DFT results

| Compound | Space group | Functional | Remark | Result |
|---|---|---|---|---|
| PdP3O9 | Cc | r2SCAN meta-GGA | - | magnetic moment 1.00 μB/formula unit |
| VRuFe4 | F-43m | DFT (PBEsol) | doubtful; another spin order may be lower | magnetic moment per formula unit 4.68 μB |
| NiCo3Sb3S5 | R3 | r2SCAN meta-GGA | - | total spin moment 2.00 μB per formula unit |
| Al2Si7C7N2 | P3m1 | r²SCAN+rVV10 | - | total magnetic moment per formula unit 0.00 μB |
| Co2(AsO4)F | I41/amd | r²SCAN+rVV10 | - | net magnetic moment 0.00 μB per formula unit |
| CaTcN2 | I-42d | r2SCAN meta-GGA | - | total spin moment 0.00 μB/formula unit |
| Mg2MnPt5B2 | P4/mbm | DFT (PBE) | another spin order may be lower | magnetic moment 4.3 μB/formula unit |
| Y7Ni2Te2 | Imm2 | r2SCAN meta-GGA | the magnetic order is undecided | magnetic moment 0.91 μB/formula unit |